DFT results

Crystal & Space group & System & Functional & Energy of a vacancy of O in a face [eV] \\
\hline
molybdenum(VI) oxide (MoO₃) & No. 40 & element: O & r2SCAN+U & 2.56 \\